{"compound": "Ag2TeSe", "space_group": "Cm", "method": "r2SCAN + spin-orbit coupling", "remark": "The undoped crystal's own electrons and holes change the coefficient by 10 μV/K or more up to 10²¹ per cm³ at 300 K, up to 10²¹ at 600 K and up to 10²¹ at 900 K, and the second set's often at heavier doping and lower temperature too. Those values, of which some even have their sign reversed, hang on the overlap, and on giving electrons and holes the same relaxation time. r2SCAN can close a real gap. HSE06 gives these bands no gap", "intrinsic Seebeck coefficient along the least conductive principal axis at 300 K [μV K⁻¹]": 5, "intrinsic Seebeck coefficient along the least conductive principal axis at 600 K [μV K⁻¹]": 13, "intrinsic Seebeck coefficient along the least conductive principal axis at 900 K [μV K⁻¹]": 25}
{"compound": "NaOH·4H2O", "space_group": "C2", "method": "r2SCAN+rVV10", "effective mass of electrons [m_e]": 0.54}
{"compound": "MnTeI", "space_group": "Pmmn", "method": "r2SCAN+rVV10", "local magnetic moment on Mn [μB]": 4.11, "local magnetic moment on Te [μB]": -0.19}
{"compound": "BiSbS2F2", "space_group": "Pmn21", "method": "optB88-vdW", "calculated VBM–CBM gap [eV]": 1.5}